{"formula": "CaMo2O4", "sg": "Cm", "xc": "r²SCAN+U", "magnetisation [T]": 0.13}
{"formula": "Rh2CoGa", "sg": "Fm-3m, cubic", "xc": "r²SCAN", "magnetisation [T]": 0.66}